Simulation summary

compound  symmetry  theory  spin magnetization μ₀M [T]
HfNi3Pt4  I4/mmm  r2SCAN with spin–orbit coupling  0.29